- Zr4SnC2Se [P-6m2]: r2SCAN+rVV10 calculated band gap 0.00 eV